Formula & Space group & System & experiment & Theory & Remark & Result \\
\hline
Mo$_{3}$GaC$_{2}$ & P6$_{3}$/mmc & ISPIN = 1 & - & DFT-r2SCAN & - & theoretical density 8.69 g/cm3; crystal binding energy relative to isolated atoms 5.88 eV atom⁻¹; density of states at the Fermi level 0.415 per eV per atom \\
NiAs-type MgS & P63/mmc & - & MgS (Fm-3m): cohesive energy 185 kcal/mol (298 K); MgS (cubic, Fm-3m): density 2.68 g/cm³ (298 K) & DFT-r2SCAN & - & theoretical density 2.65 g/cm3; crystal binding energy relative to isolated atoms 3.98 eV atom⁻¹ \\
Ba$_{3}$WO$_{6}$ & R$\bar{3}$ & - & - & DFT-HSE06 & - & theoretical density 6.255 g/cm3; mean nearest-neighbour distance 2.142 Å; length of lattice vector a 10.29 Å; unit-cell edge length c 12.03 Å; mean nearest-neighbour (NN) distance of tungsten for a coordination number of 6 1.934 Å \\
Zn$_{3}$V$_{2}$O$_{8}$ & P$\bar{1}$ & - & Zn3V2O8 (Cmce): density 5000 kg/m³ & r2SCAN+U & - & theoretical density 4.42 g/cm3; E$_{hull}$ (compound itself excluded from the hull) 24 meV atom⁻¹ \\
Co$_{2}$Ga$_{3}$ & P4 & - & - & DFT-r2SCAN & - & theoretical density 7.87 g/cm3; E$_{hull}$ (compound itself excluded from the hull) 127 meV atom⁻¹; crystal binding energy relative to isolated atoms 3.67 eV atom⁻¹; density of states at the Fermi level 0.47 per eV per atom \\
Mg$_{2}$Fe$_{2}$Se$_{5}$ & P2/c & - & - & r2SCAN+rVV10 & - & theoretical density 4.58 g/cm3; E$_{hull}$ (compound itself excluded from the hull) 48 meV atom⁻¹; crystal binding energy relative to isolated atoms 3.81 eV atom⁻¹; density of states at the Fermi level 0.25 per eV per atom \\
a-Bi$_{17.2}$Ti$_{10.9}$Nb$_{7}$O$_{65}$ & - & - & - & r2SCAN+rVV10 & a learned potential made the glass & mass per unit volume 6.69 g/cm3 \\
Au7Co & Fm-3m & - & - & DFT-r2SCAN & not the ground state & theoretical density 17.54 g/cm3; mean nearest-neighbour distance 2.887 Å; length of lattice vector a 8.166 Å; average Au-site bond length (12 nearest neighbors) 2.887 Å \\
NbAl3 & Pm-3m & - & NbAl3 (DO22, I4/mmm): density 4.5 g/cm³ (approximate) & DFT-PBEsol & - & theoretical density 4.628 g/cm3; mean nearest-neighbour distance 2.804 Å; length of lattice vector a 3.966 Å; average Al-site bond length (12 nearest neighbors) 2.804 Å \\
Sc$_{2}$TiO & Cmmm & - & - & DFT-r2SCAN & - & theoretical density 3.961 g/cm3; mean nearest-neighbour distance 2.140 Å; length of lattice vector a 4.223 Å; cell length b 9.616 Å; unit-cell edge length c 3.175 Å; average Ti-site bond length (2 nearest neighbors) 2.112 Å \\
Cd$_{8}$Se$_{7}$S & F$\bar{4}$3m & - & - & DFT-HSE06 & - & theoretical density 5.41 g/cm3; E$_{hull}$ (compound itself excluded from the hull) 4 meV atom⁻¹ \\
Cs$_{2}$N$_{3}$I & P4/mbm & - & - & DFT-HSE06 & - & theoretical density 3.838 g/cm3; mean nearest-neighbour distance 2.361 Å; length of lattice vector a 6.610 Å; unit-cell edge length c 8.608 Å; average Cs-site bond length (4 nearest neighbors) 3.322 Å \\
In2GeTe & I-42d & - & - & DFT-r2SCAN & - & theoretical density 5.45 g/cm3; E$_{hull}$ (compound itself excluded from the hull) -9 meV atom⁻¹; crystal binding energy relative to isolated atoms 2.99 eV atom⁻¹ \\
Na$_{10}$CaSn$_{12}$ & I$\bar{4}$3m & - & - & r2SCAN+rVV10 & - & theoretical density 4.06 g/cm3; E$_{hull}$ (compound itself excluded from the hull) -8 meV atom⁻¹; crystal binding energy relative to isolated atoms 2.73 eV atom⁻¹ \\
Cd2SSe & Pmm2 & - & - & DFT-r2SCAN & - & theoretical density 5.151 g/cm3; mean nearest-neighbour distance 2.587 Å; length of lattice vector a 4.249 Å; cell length b 4.249 Å; unit-cell edge length c 17.99 Å; average Cd-site bond length (4 nearest neighbors) 2.601 Å \\
Cs$_{2}$SbH & Cmcm & - & - & r2SCAN+rVV10 & - & theoretical density 4.24 g/cm3; crystal binding energy relative to isolated atoms 2.16 eV atom⁻¹ \\
Cu$_{16}$ScIn$_{7}$Al$_{8}$Se$_{16}$S$_{16}$ & P1 & - & - & r2SCANh & - & theoretical density 4.70 g/cm3; E$_{hull}$ (compound itself excluded from the hull) 47 meV atom⁻¹ \\
CoTeS2 & R-3m & - & - & DFT-r2SCAN & elastically unstable & theoretical density 5.43 g/cm3 \\
PbCeTh2O8 & P4/mmm & - & - & DFT-r2SCAN & - & theoretical density 9.30 g/cm3; E$_{hull}$ (compound itself excluded from the hull) 118 meV atom⁻¹; crystal binding energy relative to isolated atoms 6.60 eV atom⁻¹ \\
Rh$_{2}$NiAl & P4/mmm & - & - & DFT-r2SCAN & - & theoretical density 9.47 g/cm3 \\
Ag6CdCl8 & Fm-3m & - & - & r2SCAN+rVV10 & - & theoretical density 5.24 g/cm3; E$_{hull}$ (compound itself excluded from the hull) 4 meV atom⁻¹; crystal binding energy relative to isolated atoms 2.88 eV atom⁻¹ \\
Sn$_{3}$Ge & Pna2$_{1}$ & - & - & DFT-r2SCAN & - & theoretical density 5.57 g/cm3; E$_{hull}$ (compound itself excluded from the hull) 38 meV atom⁻¹; density of states at the Fermi level 0.01 per eV per atom \\
Al4SiC2 & Fd-3m & - & - & DFT-r2SCAN & - & theoretical density 2.73 g/cm3; E$_{hull}$ (compound itself excluded from the hull) 87 meV atom⁻¹; crystal binding energy relative to isolated atoms 4.97 eV atom⁻¹ \\
Sc$_{3}$TiMnP$_{5}$ & R$\bar{3}$m & - & - & r2SCAN+rVV10 & - & theoretical density 3.81 g/cm3; E$_{hull}$ (compound itself excluded from the hull) 30 meV atom⁻¹; crystal binding energy relative to isolated atoms 5.26 eV atom⁻¹; density of states at the Fermi level 0.24 per eV per atom \\
a-Sn$_{23}$Ga$_{12.4}$O$_{64.6}$ & - & - & - & r2SCAN+rVV10 & a learned potential made the glass & mass per unit volume 6.27 g/cm3 \\
amorphous In39Zn32Sn29 oxide & - & - & - & r2SCAN+rVV10 & a learned potential made the glass & mass per unit volume 6.46 g/cm3 \\
Sr$_{7}$CuPd$_{8}$F$_{48}$ & P$\bar{1}$ & - & - & DFT-HSE06 & - & theoretical density 3.91 g/cm3; E$_{hull}$ (compound itself excluded from the hull) 0 meV atom⁻¹ \\
amorphous zirconium-copper-molybdenum-nitrogen (31 at.% Zr, 27 at.% Cu, 26 at.% Mo and 16 at.% N) & - & - & - & DFT-r2SCAN & a learned potential made the glass & density (d) 7.876 g/cm3; ΔE$_{f}$ -0.324 eV atom⁻¹ \\
AgNb3F18 & R-3 & - & - & r2SCAN+rVV10 & - & theoretical density 4.09 g/cm3; E$_{hull}$ (compound itself excluded from the hull) 17 meV atom⁻¹; crystal binding energy relative to isolated atoms 4.74 eV atom⁻¹ \\
RhAg3 & Cmmm & no spin & - & DFT-r2SCAN & - & theoretical density 10.92 g/cm3; crystal binding energy relative to isolated atoms 3.34 eV atom⁻¹; density of states at the Fermi level 0.73 per eV per atom \\
YAgZnTe3 & R3m & - & - & DFT-r2SCAN & - & theoretical density 5.79 g/cm3; E$_{hull}$ (compound itself excluded from the hull) 24 meV atom⁻¹; crystal binding energy relative to isolated atoms 3.44 eV atom⁻¹ \\
LiMg$_{4}$Cd$_{4}$ & P$\bar{3}$m1 & - & - & DFT-r2SCAN & - & theoretical density 4.96 g/cm3; crystal binding energy relative to isolated atoms 1.53 eV atom⁻¹; density of states at the Fermi level 0.282 per eV per atom \\